{"formula": "C3N6Sc2", "sg": "R-3c, #167", "xc": "r2SCAN+rVV10", "largest acousto-optic figure of merit for longitudinal sound [10⁻¹⁵ s³/kg]": 5.92, "largest Brillouin figure n⁷p²/ρv [10⁻⁹ m² s/kg]": 591.5, "change of the mean refractive index with pressure [10⁻³ per GPa]": 7.31, "largest stress-optic coefficient [per TPa]": 29.1}
{"formula": "AsF6Tl", "sg": "R-3, #148", "xc": "r2SCAN+rVV10", "largest acousto-optic figure of merit for longitudinal sound [10⁻¹⁵ s³/kg]": 19.69, "largest Brillouin figure n⁷p²/ρv [10⁻⁹ m² s/kg]": 168.4, "change of the mean refractive index with pressure [10⁻³ per GPa]": 20.27}